Calculated properties

cubic Ba₄Cu₃O₆Se (#229); DFT-r2SCAN; K0 98 GPa
LaYCuZn (P4mm); N12; Debye temperature ΘD from the average sound velocity 242.3 K
tetragonal AuIn₂ (#123); DFT-r2SCAN; density of states N(E) averaged over approximately EF ± 0.2 eV 0.329 states/eV per atom; directionally averaged bare plasma frequency 6.905 eV; unscreened plasma energy in the basal plane 7.149 eV; ωp ∥ c 6.390 eV; orientation-averaged ρλ product 12.38 10⁻¹⁶ Ω m²; product of resistivity and electron mean free path in the ab plane 11.84 10⁻¹⁶ Ω m²
trigonal La₂AsBr₂ (#164); r2SCAN+rVV10; La 5d partial density of states at the Fermi level per eV per La atom 0.66; La 4f partial density of states at the Fermi level per eV per La atom 0.099; As 4s partial density of states at the Fermi level per eV per As atom 0.00; As 4p partial density of states at the Fermi level per eV per As atom 0.045; Br 4p partial density of states at the Fermi level per eV per Br atom 0.039
orthorhombic Sr₂In₃Bi₃(010) slab (#47), outermost layer InBi (out of In₃Bi), subsurface Sr₂Bi₂; r2SCAN+rVV10; WF 4.1 eV
rhombohedral Y₈GeAs₃Te₃ (#166), neutral Cᵢ, 30-atom cell; DFT-HSE06; density of states N(E) averaged over approximately EF ± 0.4 eV 0.265 states/eV per atom
monoclinic Ni₃RhSi₄ (#6); DFT-r2SCAN; unscreened free-carrier plasma energy ħω_p 4.28 eV; lowest unscreened intraband plasma energy over electric-field directions 2.99 eV; lowest volume plasmon energy Ep 20.77 eV; absorptance averaged over the solar spectrum in the opaque limit 49 %; luminous transmittance of a 10 nm thick film 24 %; spectral width of the indefinite-permittivity range 0.00 eV
FeCl2F2 (Cmmm); r2SCAN+U+rVV10; cell volume per atom 18 Å³/atom
monoclinic Cu₂InGaTe₂Se₂ (#5), V_In; r2SCAN+rVV10 with HSE06 band edges; charge-state transition level (0/-) referenced to the VBM 0.03 eV; charge-state transition level (0/-) under the CBM 0.94 eV; charge-state transition level (-/2-) referenced to the VBM 0.30 eV; charge-state transition level (-/2-) under the CBM 0.68 eV; charge-state transition level (2-/3-) referenced to the VBM 0.65 eV; charge-state transition level (2-/3-) under the CBM 0.32 eV
FeCu5Ga2 (P4/mmm); DFT-r2SCAN; imaginary part of the dielectric constant due to interband transitions at 3 eV 10; imaginary part of the dielectric constant due to interband transitions at 5 eV 7.3
monoclinic C₈H₂₂I₆N₂Pb (#14); r2SCAN+rVV10; Pb 6p orbital occupancy per atom 1.6; lead 6p band centre (filled states only, valence band top at zero) -3.16 eV; C 2p orbital occupancy per atom 3.0; carbon 2p band centre (filled states only, valence band top at zero) -5.27 eV; I 5p orbital occupancy per atom 5.3; iodine 5p band centre (filled states only, valence band top at zero) -1.33 eV
rhombohedral InB₄P₂Sb₃ (#160), at 4 GPa; PET-OMat-S (machine-learned potential) (remark: without LO-TO splitting); highest Γ-point phonon frequency 744 cm-1
tetragonal HfZr₂Si₂(201) slab (#127); DFT-r2SCAN; WF 4.1 eV
monoclinic Pb₃SeSTe (#15); DFT-r2SCAN; formation energy referenced to the Immm phases of Pb₃S₂Te and Pb₃Se₂Te 2.294 meV atom⁻¹
triclinic InSeO₃F (#2); SevenNet-l3i5+D3(BJ) (machine-learned potential); ΔHf -1.5 eV/atom
monoclinic C₁₄H₈Br₂S₂ (#15); r2SCAN+rVV10; average net Bader charge per C atom -0.05 e; average net Bader charge per H atom 0.08 e; average net Bader charge per S atom 0.10 e; average net Bader charge per Br atom -0.08 e
monoclinic IrBiP (#14), hole transport; HSE06 with spin–orbit coupling; Seebeck coefficient at 900 K and a carrier concentration of 1e+18 cm⁻³ 53 μV/K; Seebeck coefficient at 900 K and a carrier concentration of 1e+19 cm⁻³ 212 μV/K; Seebeck coefficient at 900 K and a carrier concentration of 1e+20 cm⁻³ 266 μV/K; Seebeck coefficient at 900 K and a carrier concentration of 1e+21 cm⁻³ 111 μV/K
alpha-quartz SiO2 (P3221), C on O's site next to F on O's site; PBE0 (remark: the host may rearrange around C_O–F_O(+3); C_O–F_O(+3) may not be converged); E_bind (isolated defects minus complex) for (C_O–F_O)³⁺ from C_O²⁺ + F_O⁺ -1.23 eV
orthorhombic Tc₉Ni (#38); phonons alone in r2SCAN, at 300 K; r2SCAN electron mean free path at room temperature 1.9 nm
orthorhombic Zr₂Mo₂CN₃ (#44), -0.5% uniaxial strain along [010]; DFT-r2SCAN; cell volume per atom 11 Å³/atom
monoclinic Cs₂NpPuSe₄ (#10); r2SCAN+rVV10; on-site magnetic moment m_Np 3.73 Bohr magnetons; on-site magnetic moment m_Pu 4.87 Bohr magnetons
monoclinic Ir₂Ga₉ (#7); DFT-r2SCAN; average interband dielectric loss factor ε″ over the 800–2500 nm band 32
Bi2MnS4 (C2/m), (31-2) surface, ending in S over Bi, S and BiS2; DFT-r2SCAN; site-projected magnetic moment of the outermost Mn atoms 4.24 Bohr magnetons
monoclinic SnC₂O₄ (#15); r2SCAN+rVV10 (remark: doubtful); electron band mass 3.72 m_e
monoclinic Pd₅Sb₂ (#12); DFT-r2SCAN; average net Bader charge per Pd atom -0.23 e; average net Bader charge per Sb atom 0.56 e
rhombohedral NaAsF6 (R-3); DFT-r2SCAN; vibrational free energy F_vib at T = 50 K 60 meV atom⁻¹; vibrational free energy F_vib at T = 100 K 57 meV atom⁻¹; vibrational free energy F_vib at T = 200 K 43 meV atom⁻¹; vibrational free energy F_vib at T = 298 K 21 meV atom⁻¹; vibrational free energy F_vib at T = 600 K -82 meV atom⁻¹; vibrational free energy F_vib at T = 1000 K -275 meV atom⁻¹
monoclinic V₂O₅ (#9), conduction electrons; r2SCAN with spin–orbit coupling; Seebeck coefficient at 600 K and a carrier concentration of 1e+18 cm⁻³ -662 μV/K; Seebeck coefficient at 600 K and a carrier concentration of 1e+19 cm⁻³ -464 μV/K; Seebeck coefficient at 600 K and a carrier concentration of 1e+20 cm⁻³ -270 μV/K; Seebeck coefficient at 600 K and a carrier concentration of 1e+21 cm⁻³ -103 μV/K
Zr2Se (P63/mmc), +1% biaxial strain in the (11-20) plane; DFT-r2SCAN; minimum optical phonon frequency ω_min at the Γ point (imaginary modes negative) 81.02 cm-1
monoclinic LaCO(010) slab (#12), outermost layer LaCO, subsurface LaCO, from the bulk band edges; DFT-r2SCAN; VBM depth below vacuum 5.0 eV
tetragonal AgGa₃As₂Se₂ (#115); r2SCAN with spin–orbit coupling (remark: The undoped crystal's own electrons and holes change the coefficient by 10 μV/K or more up to 10¹⁸ per cm³ at 600 K and up to 10¹⁹ at 900 K, and the second set's often at heavier doping and lower temperature too. Those values, of which some even have their sign reversed, hang on the gap, and on giving electrons and holes the same relaxation time. r2SCAN usually makes a gap too narrow. HSE06 gives these bands a gap of 0.87 eV); intrinsic Seebeck coefficient at room temperature -534 μV/K; intrinsic Seebeck coefficient at 600 K -272 μV/K; intrinsic Seebeck coefficient at 900 K -185 μV/K
tetragonal BeZnGe₂As₄ (#82), +1% uniaxial strain along [110], other dimensions held; DFT-PBEsol; minimum optical phonon frequency ω_min at the Γ point (imaginary modes negative) 81.66 cm-1
monoclinic MoP₂O₇ (#15); DFT-HSE06; calculated min. direct gap 1.78 eV